Computed values

monoclinic gadolinium molybdate (space group C2/c)
functional: r²SCAN and HSE06
strongest IR peak position: 678 cm-1
intensity of the strongest IR band: 3336 km/mol
total infrared absorption intensity: 15685 km/mol
highest polar LO phonon frequency: 963 cm-1

NaBrO3 (space group P213)
functional: r2SCAN
strongest IR peak position: 789 cm-1
intensity of the strongest IR band: 914 km/mol
total infrared absorption intensity: 1478 km/mol
highest polar LO phonon frequency: 844 cm-1

La2YScS6 (space group P21/c)
functional: r2SCAN
strongest IR peak position: 213 cm-1
intensity of the strongest IR band: 983 km/mol
total infrared absorption intensity: 6810 km/mol
highest polar LO phonon frequency: 372 cm-1

GdMoO4Cl (space group C2/m)
functional: r²SCAN and HSE06
strongest IR peak position: 765 cm-1
intensity of the strongest IR band: 1533 km/mol
total infrared absorption intensity: 5579 km/mol
highest polar LO phonon frequency: 1000 cm-1

monoclinic KS3 (space group P21/c)
functional: r²SCAN+rVV10 and r²SCAN
strongest IR peak position: 496 cm-1
intensity of the strongest IR band: 51.2 km/mol
total infrared absorption intensity: 355 km/mol
highest polar LO phonon frequency: 511 cm-1

hexagonal lanthanum fluoride selenide (space group P-6m2)
functional: r2SCAN
strongest IR peak position: 304 cm-1
intensity of the strongest IR band: 559 km/mol
total infrared absorption intensity: 1161 km/mol
highest polar LO phonon frequency: 373 cm-1

orthorhombic AgGaSeS (space group I212121)
functional: r2SCAN
strongest IR peak position: 339 cm-1
intensity of the strongest IR band: 200 km/mol
total infrared absorption intensity: 926 km/mol
highest polar LO phonon frequency: 365 cm-1

LuVO3 perovskite
functional: PBEsol+U
strongest IR peak position: 473 cm-1
intensity of the strongest IR band: 815 km/mol
total infrared absorption intensity: 4340 km/mol
highest polar LO phonon frequency: 669 cm-1

hexagonal NaBaCe2(CO3)4F (space group P63/mmc)
functional: r²SCAN+U and HSE06
strongest IR peak position: 1413 cm-1
intensity of the strongest IR band: 8570 km/mol
total infrared absorption intensity: 15542 km/mol
highest polar LO phonon frequency: 1564 cm-1

orthorhombic CsYZnTe3 (space group Cmcm)
functional: r²SCAN+rVV10 and r²SCAN
strongest IR peak position: 146 cm-1
intensity of the strongest IR band: 345 km/mol
total infrared absorption intensity: 983 km/mol
highest polar LO phonon frequency: 203 cm-1

orthorhombic praseodymium metaphosphate (space group C2221)
functional: r2SCAN
strongest IR peak position: 1280 cm-1
intensity of the strongest IR band: 1635 km/mol
total infrared absorption intensity: 10617 km/mol
highest polar LO phonon frequency: 1363 cm-1

orthorhombic AIS (space group Pna21)
functional: r2SCAN
strongest IR peak position: 277 cm-1
intensity of the strongest IR band: 188 km/mol
total infrared absorption intensity: 1033 km/mol
highest polar LO phonon frequency: 343 cm-1

inverse spinel copper(II) ferrite (space group Imma)
functional: r²SCAN+U and HSE06
strongest IR peak position: 550 cm-1
intensity of the strongest IR band: 1284 km/mol
total infrared absorption intensity: 5953 km/mol
highest polar LO phonon frequency: 719 cm-1

orthorhombic Ca2MgS3 (space group Immm)
functional: r2SCAN
strongest IR peak position: 216 cm-1
intensity of the strongest IR band: 605 km/mol
total infrared absorption intensity: 2969 km/mol
highest polar LO phonon frequency: 375 cm-1

monoclinic Sr2BiSbO6 (space group C2/m)
functional: r2SCAN
strongest IR peak position: 518 cm-1
intensity of the strongest IR band: 1580 km/mol
total infrared absorption intensity: 9912 km/mol
highest polar LO phonon frequency: 672 cm-1

Ti2Pt2InSb (space group I-42d)
functional: r2SCAN
strongest IR peak position: 213 cm-1
intensity of the strongest IR band: 747 km/mol
total infrared absorption intensity: 1641 km/mol
highest polar LO phonon frequency: 263 cm-1